Simulation summary

Q: What does PBE give for orthorhombic CeTa3PtB4 (Imm2, orthorhombic)?
A: The magnetic moment is 0.00 μB/formula unit.

Task: estimate the r2SCAN result for orthorhombic PaOs (Cmcm, orthorhombic).
Answer: total magnetic moment per formula unit 0.00 μB

Q: What does r2SCAN0 give for rhombohedral Y3ScO6 (R-3, rhombohedral)?
A: The magnetic moment is 0.00 μB per formula unit.

Q: What does vdW-DF-cx give for KSbTe2 (C2/c)?
A: The magnetic moment is 0.00 μB/formula unit.

Task: estimate the r2SCAN result for tetragonal Y3Ru2Cu (P4/mmm, tetragonal).
Answer: magnetic moment 0.00 μB/formula unit

Task: estimate the r2SCAN result for monoclinic ScMo3Mn8Al6C6 (Cm, monoclinic) (remark: the magnetic order is undecided).
Answer: total spin moment 0.00 μB/formula unit

Task: estimate the r2SCAN result for orthorhombic LaMn2GeC (Cmcm, orthorhombic).
Answer: total magnetic moment 0.00 μB per formula unit

Q: What does r2SCAN give for monoclinic Ge2NbO6 (C2/c, monoclinic)?
A: The M_tot per f.u. is 0.00 μ_B.

Q: What does PBEsol give for ZnMnTe2 (Pmmm)?
A: The magnetic moment is 0.00 μB/formula unit.

Task: estimate the r2SCANh result for rhombohedral InRhS3 (R-3, rhombohedral).
Answer: net magnetic moment 0.00 μB per formula unit

Task: estimate the r2SCAN result for orthorhombic NaGeB3 (Cmcm, orthorhombic).
Answer: M_tot 0.00 μB per formula unit

Q: What does r2SCAN give for trigonal Cs2Pd2Pt (P3m1, trigonal)?
A: The total spin moment is 0.00 μB/formula unit.

Task: estimate the r2SCAN result for tetragonal TaNi13Pd2Al4 (P42/m, tetragonal).
Answer: magnetic moment 2.33 μB/formula unit

Q: What does r2SCAN+rVV10 give for Au5Mn2Sb (I4/mmm)?
A: The net magnetic moment is 0.00 μB per formula unit.

Q: What does r2SCAN give for tetragonal NiIn2 (I4/mmm, tetragonal)?
A: The magnetic moment is 0.00 μB/formula unit.

Q: What does r2SCAN give for tetragonal Ca3MgPd2Cd4 (P4/mbm, tetragonal)?
A: The M_tot is 0.00 μB per formula unit.

Q: What does r2SCAN give for monoclinic BiSnCl5 (P21/c, monoclinic)?
A: The total spin moment is 0.00 μB/formula unit.

Task: estimate the r2SCAN result for Nb5AlSn2 (I4/mcm).
Answer: net magnetic moment 0.00 μB/formula unit

Task: estimate the r2SCAN result for triclinic Mn3FeS6 (P1, triclinic).
Answer: total magnetic moment per formula unit 1.0 μB

Q: What does r2SCAN give for hexagonal Sc6AlTe2 (P-62m, hexagonal)?
A: The net magnetic moment is 1.54 μB/formula unit.

Q: What does r2SCAN give for Rb2Fe3Si2O9 (P-3m1) (remark: the magnetic order is undecided)?
A: The magnetic moment per formula unit is 0.00 μB.

Task: estimate the SOGGA result for tetragonal TiAu2 (I4/mmm, tetragonal).
Answer: magnetic moment 0.32 μB/formula unit

Q: What does LDA give for Mn2ZnAl (P4/mmm) (remark: other calculations of this phase find no net moment)?
A: The total magnetic moment per formula unit is 4.93 μB.

Q: What does r2SCAN give for tetragonal Fe2Co4AlGe (P4/nmm, tetragonal) (remark: another spin order may be lower)?
A: The magnetic moment is 11.00 μB per formula unit.